monoclinic Sc6BiSb2Te3 (C2/m) by r2SCAN+rVV10 -> states at the Fermi level 0.52 per eV per atom
tetragonal Hf4GaGe (I422) by r2SCAN -> states at the Fermi level 0.56 per eV per atom
orthorhombic Au2ZnIn2 (Pmmn) by r2SCAN -> states at the Fermi level 0.27 per eV per atom
tetragonal Ta8Mo (I4/mmm) by r2SCAN -> states at the Fermi level 1.11 per eV per atom